DFT results

r2SCAN gives orthorhombic CsK4GaO4 in Pbca, No. 61 a 5p-projected electron count per Cs site in the occupied bands of 5.9, an occupied Cs 5p band center relative to the valence band maximum of -7.99 eV, a 3p-projected electron count per K site in the occupied bands of 6.0, an occupied K 3p band center relative to the valence band maximum of -12.80 eV, a 4s-projected electron count per Ga site in the occupied bands of 0.8 and an occupied Ga 4s band center relative to the valence band maximum of -7.13 eV.
LDA gives trigonal Sr2CaO3 in P-3m1, No. 164 a wavenumber of the lowest-lying optical phonon at the Brillouin zone centre (negative if imaginary) of 104.6 1/cm.